First-principles data

Crystal, Symmetry, Case, Functional, Remark, Result
CaCN2, R-3m, "interstitial Ca, in the growth that favours it most", r2SCAN with HSE06 band edges, further charges may be stable, E_form (E_F at midgap) 2.12 eV
Nb3SI4Cl3, "P3m1, trigonal", -, r2SCAN+rVV10 shifted to the HSE06 gap, -, theoretical blueshift of the absorption onset from the bandgap 0.04 eV; direct absorption edge (α = 10 μm⁻¹) 1.77 eV; direct contribution to the absorption coefficient at 589 nm 6.8 per μm; ideal PCE at 0.5 μm absorber thickness (direct transitions only) 28.6 %
Sr3(BO3)As, "P63/mmc, hexagonal", electrons, HSE06 + SOC, -, absolute Seebeck coefficient S(T = 900 K) at doping level N = 1e+18 cm⁻³ -519 uV/K; absolute Seebeck coefficient S(T = 900 K) at doping level N = 1e+19 cm⁻³ -328 uV/K; absolute Seebeck coefficient S(T = 900 K) at doping level N = 1e+20 cm⁻³ -182 uV/K; absolute Seebeck coefficient S(T = 900 K) at doping level N = 1e+21 cm⁻³ -116 uV/K
RbWCl6, "C2/c, monoclinic", -, r2SCAN+U+rVV10, -, mean atomic spin moment of tungsten including its induced spin density 1 Bohr magnetons